Simulation summary

| formula | space group | case | theory | remark | result | experiment |
|---|---|---|---|---|---|---|
| melt-quenched amorphous Hf-La-Si-O-N (cation ratio Hf:La:Si = 50:39:11, N/(N+O) = 0.13) | - | - | r2SCAN+rVV10 | a learned potential made the glass | density 7.47 g/cm³ | - |
| SiO2 (silica) | P21, no. 4 | under 16 GPa | HISS | - | calculated band gap 9.09 eV | SiO2 (hexagonal, P3121) at ambient pressure: band gap = 8.9 eV (direct) |
| MgAg2C2O6 | P-3 | - | DFT (LDA) | doubtful: it includes the strain energy of another functional's geometry | formation energy -1.46 eV per atom | - |
| Ba4Hg3Tl | I4/mmm, no. 139 | - | DFT-r2SCAN | - | permittivity at 633 nm (ε1) -9.1; permittivity at 633 nm (ε2) 12 | - |
| Y2Pd2Sn | Cmmm, no. 65 | - | DFT-r2SCAN | - | elastic constant (C11) 114 GPa; elastic constant (C12) 86.2 GPa; elastic constant (C13) 77.9 GPa; elastic constant (C22) 178 GPa; elastic constant (C23) 46.7 GPa; elastic constant (C33) 112 GPa | - |
| Re7Os | Fm-3m | - | DFT-r2SCAN | - | formation energy 0.05 eV per atom | - |
| AcNiO3 | Pm-3m | - | DFT-r2SCAN | - | formation energy -2.48 eV per atom | - |
| BaYCuSe3 | Cmcm | - | r2SCAN with spin–orbit coupling | The undoped crystal's own electrons and holes change the coefficient by 10 μV/K or more up to 10¹⁸ per cm³ at 900 K, and the second set's often at heavier doping and lower temperature too. Those values hang on the gap, and on giving electrons and holes the same relaxation time. r2SCAN usually makes a gap too narrow. HSE06 gives these bands a gap of 1.68 eV | undoped Seebeck coefficient (600 K) -252 μV/K; undoped Seebeck coefficient (900 K) -249 μV/K | - |
| Ge4S2SeTe | Cm | - | DFT-PBEsol | - | lowest optical phonon at the zone centre (negative if imaginary) 42.18 cm⁻¹ | - |
| In3GaN4 | I-42m, no. 121 | - | SOGGA11 | - | volume 14.5 Å³ per atom | - |
| Sr2UMnO6 | Fm-3m | - | SevenNet-l3i5 (machine-learned potential) | - | bulk modulus 101 GPa | - |
| Fe5Ga | Cmmm, no. 65 | - | DFT-r2SCAN | - | density 7.99 g/cm³ | - |
| HI3 | P21/m | - | r2SCAN+D3(BJ) | - | extinction coefficient at 193 nm 0.559 | - |
| Li2Ba2ZrS5 | C2/m, no. 12 | biaxial ε∥ = -1%, (001) plane | DFT-r2SCAN | - | lowest optical phonon at the zone centre (negative if imaginary) 50.18 cm⁻¹; mean electronic relative permittivity 5.377; long-wavelength refractive index (mean over directions) 2.319 | - |
| Y3ScIn4 | P4/mmm | - | DFT-PBEsol | - | density of states within about 0.2 eV of the Fermi level 0.535 states/eV per atom; shear modulus (Hill average) 26.34 GPa; Young's modulus (Hill average) 69.71 GPa; elastic constant C11 76.51 GPa; elastic constant C12 59.15 GPa; elastic constant C13 60.29 GPa | - |
| SrIn4Ga | Cmcm, no. 63 | - | DFT-r2SCAN | - | states at the Fermi level 0.42 per eV per atom | - |
| BaCu2O2 | I41/amd, no. 141 | - | DFT-r2SCAN | - | lowest optical phonon at the zone centre (negative if imaginary) 49.96 cm⁻¹ | - |
| CuAuAl | I4mm, no. 107 | - | DFT-r2SCAN | - | calculated band gap with spin-orbit coupling 0.00 eV | - |
| TiRhIr | P63/mmc | - | DFT-r2SCAN | - | field gradient Vzz (Ti) 2.94 ×10²¹ V/m²; field gradient's asymmetry (Ti) 0.00; quadrupole coupling size (Ti) 17.5 MHz; highest NQR line (Ti) 3.76 MHz; field gradient Vzz (Rh) 12.4 ×10²¹ V/m²; field gradient's asymmetry (Rh) 0.00 | - |
| tetragonal Ba2HfS4(001)/orthorhombic FeSe2(010) interface | - | - | r2SCAN+rVV10 | - | work of separation 0.58 J/m²; shortest distance across 3.17 Å; interface dipole -1.17 eV | - |
| C8H4O8Pb2 | P-1, no. 2 | - | r2SCAN+rVV10 | - | electron density of states mass 2.4 m_e; effective density of conduction states at 300 K 9.5e+19 per cm³; distance to the next conduction band 0.24 eV; hole mass 3.4 m_e; hole density of states mass 5.4 m_e; effective density of valence states at 300 K 3.2e+20 per cm³ | - |
| NiAg5 | Cmmm, no. 65 | with the lattice vectors of PdAg5 | optB88-vdW | - | calculated band gap 0.00 eV | - |
| BaRaCaWO6 | F-43m | - | DFT-r2SCAN | doubtful | hole mass (harmonic mean over directions) 2.105 m_e | - |
| Rb2PuBr4Cl2 | C2/m, no. 12 | - | DFT-HSE06 | - | calculated least direct gap 2.35 eV | - |
| Sr2Pd3AsP2 | Immm, no. 71 | - | DFT-r2SCAN | - | mean Bader charge (Sr) 1.42 e; mean Bader charge (Pd) -0.36 e; mean Bader charge (As) -0.53 e; mean Bader charge (P) -0.61 e | - |
| Ne63Ag | Fm-3m, no. 225 | - | rev-vdW-DF2 | - | formation energy 0.01 eV per atom | - |
| Cd3Mg2Se4Te | R3m, no. 160 | - | HISS+SOC | - | mean electron effective mass 0.17 electron masses | - |
| Sm5Ga2Bi | I4/mcm, no. 140 | - | DFT-r2SCAN | - | density 8.00 g/cm³; energy above competing phases 4 meV/atom; states at Fermi level 0.84 per eV per atom | - |
| ThTe3 (thorium tritelluride) | P21/m, no. 11 | 300 K | r2SCAN+rVV10 | - | lattice thermal conductivity within one 100 nm grain (a) 1.7 W/(m K); lattice thermal conductivity within one 100 nm grain (b) 1.9 W/(m K); lattice thermal conductivity within one 100 nm grain (c) 0.31 W/(m K) | - |
| Cs3TcN3 | C2/m, no. 12 | - | r2SCAN+rVV10 shifted to the HSE06 gap | - | refractive index at long wavelengths 2.28; electronic permittivity 5.21; refractive index at 589 nm 2.53; birefringence at long wavelengths 0.432; birefringence at 589 nm 0.641; onset of direct absorption at 1 per μm 2.22 eV | - |
| K2NiNp3O12 | P-1, no. 2 | - | r2SCAN+U | - | energy above hull 91 meV/atom; density 5.51 g/cm³ | - |
| SrCaNi | P21/m | - | r2SCAN+rVV10 | - | elastic constant (C11) 28.2 GPa; elastic constant (C12) 16.8 GPa; elastic constant (C22) 52.1 GPa; elastic constant (C23) 5.7 GPa; elastic constant (C33) 38.0 GPa | - |